Simulation summary

| crystal | symmetry | method | remark | net moment [μB/formula unit] |
|---|---|---|---|---|
| PuSF | P4/nmm | r2SCAN | - | 5.00 |
| Pt4PdCo7 | P-1 | PBEsol | another spin order may be lower | 14.05 |
| Na3BN2 | P21/c | r2SCAN | - | 0.00 |
| TlPO2F2 | Cmcm | r²SCAN+rVV10 | - | 0.00 |
| Zn2AuInTe4 | I-42m | r2SCAN | - | 0.00 |
| Y8TiN6 | R-3 | PBEsol | - | 0.00 |
| Cu2ZnSiS4 | P21/m | r²SCAN+rVV10 | - | 0.00 |
| SrMn2As2 | P-3m1 | LDA | not the ground state | 3.64 |